Within DFT-r2SCAN, Tl2Cu2CrSe4 (space group C2/m) is found to have a sizes of spin moments (with spin-orbit coupling, Cr) of 2.99 μB and a net spin moment (with spin-orbit coupling) of 2.81 μB per formula unit.

Within r2SCAN+U, Al1 O6 Ti1 U1 (space group P-31c, #163) is found to have a sizes of spin moments (with spin-orbit coupling, U) of 0.86 μB.

CsGdHgS3 (space group Cmcm) was studied in r2SCAN+rVV10, where its sizes of spin moments (with spin-orbit coupling, Gd) equals 6.94 μB.

Within DFT-r2SCAN, Bi1 Fe4 Pd15 (space group P4/mmm, #123) is found to have a sizes of spin moments (with spin-orbit coupling, Fe) of 3.59 μB and a net spin moment (with spin-orbit coupling) of 18.06 μB per formula unit.

Cl1 F6 Np2 (space group Immm, #71) was studied in DFT-r2SCAN, where its sizes of spin moments (with spin-orbit coupling, Np) equals 2.89 μB and its net spin moment (with spin-orbit coupling) equals 6.73 μB per formula unit.

Ba2 Li3 S6 U1 (space group C2/m, #12) was studied in r2SCAN+rVV10, where its sizes of spin moments (with spin-orbit coupling, U) equals 1.09 μB.

Within DFT-r2SCAN, TiTaMnCo (space group P4mm) is found to have a sizes of spin moments (with spin-orbit coupling, Co) of 1.36 μB and a net spin moment (with spin-orbit coupling) of 0.99 μB per formula unit.

Ir1 Ni3 (space group R-3m, #166) was studied in DFT-r2SCAN, where its sizes of spin moments (with spin-orbit coupling, Ni) equals 0.87 μB, its sizes of spin moments (with spin-orbit coupling, Ir) equals 0.36 μB and its net spin moment (with spin-orbit coupling) equals 2.77 μB per formula unit.

Ga1 Ir1 Ni14 (space group Amm2, #38) was studied in DFT-r2SCAN, where its sizes of spin moments (with spin-orbit coupling, Ir) equals 0.40 μB and its net spin moment (with spin-orbit coupling) equals 9.92 μB per formula unit.

Cs2 I6 Li1 Ni1 (space group P-3m1, #164) was studied in r2SCAN+U+rVV10, where its sizes of spin moments (with spin-orbit coupling, Ni) equals 1.45 μB.

NaCmTe2 (space group R-3m, #166) was studied in r2SCAN+rVV10, where its sizes of spin moments (with spin-orbit coupling, Cm) equals 6.68 μB.

Within r2SCAN+U, Cu2Fe3P6TeO24 (space group P1) is found to have a sizes of spin moments (with spin-orbit coupling, Fe) of 4.02 μB and a net spin moment (with spin-orbit coupling) of 4.00 μB per formula unit.

Within r2SCAN+U, Ac4 Al3 Ni1 O12 (space group I4/mmm, #139) is found to have a sizes of spin moments (with spin-orbit coupling, Ni) of 1.06 μB.

CePu3Br8 (space group C2/m) was studied in r2SCAN+rVV10, where its sizes of spin moments (with spin-orbit coupling, Ce) equals 1.45 μB and its sizes of spin moments (with spin-orbit coupling, Pu) equals 5.18 μB.

NbVAu (space group P-1) was studied in DFT-r2SCAN, where its sizes of spin moments (with spin-orbit coupling, V) equals 1.20 μB.

Within r2SCAN+U, Ac3 Be2 Cr1 O8 (space group P-3m1, #164) is found to have a sizes of spin moments (with spin-orbit coupling, Cr) of 2.40 μB.